HSE06 predicts that orthorhombic V5Ge (No. 65) (on the lattice of Nb5Ge) has a density of states within about 0.2 eV of the Fermi energy of 0.683 states/eV per atom. PBEsol gives a (11-20) slab of PtB (about 9 Å thick, with Pd for the outermost Pt) a mean nearest-neighbour (NN) spacing of 1.985 Å, a thickness excluding van der Waals radii of 7.321 Å and a dNN between a substituted site and the rest of the film of 2.043 Å.